Simulation summary

compound & symmetry & method & remark & result \\
\hline
ordered Rb$_{0.5}$Na$_{0.5}$ZnAs & P$\bar{3}$m1 & HSE06 & - & cell volume (6 atoms) 151.7 Å³; volume per atom 25.28 Å³ \\
LaCoZn$_{6}$ & P4/mmm & HSE06 & not the ground state & cell volume 150.1 Å³; number of atoms in the cell 8 \\
Rb2NbF2Br4 & C2/m & r2SCAN & - & cell volume (Z = 2) 539.0 Å³ \\
α-quartz germania & - & PBE & - & cell volume 129.3 Å³; number of atoms in the cell 9 \\
Ba$_{6}$P$_{2}$S$_{3}$ & P$\bar{3}$m1 & r2SCAN+rVV10 & - & cell volume (11 atoms) 378.7 Å³ \\
K4IrGaSn9 & I4mm & r2SCAN+rVV10 & - & cell volume 1061 Å³; number of atoms in the cell 30; volume per atom 35.36 Å³ \\
As$_{2}$Te$_{2}$Se & R$\bar{3}$m & HSE06+D3 & - & cell volume (hexagonal axes) 369.9 Å³; number of formula units Z 3 \\
K$_{3}$BeF$_{5}$ & I4/mcm & r2SCAN & - & cell volume 538.2 Å³; number of atoms in the cell 36; volume per atom 14.95 Å³ \\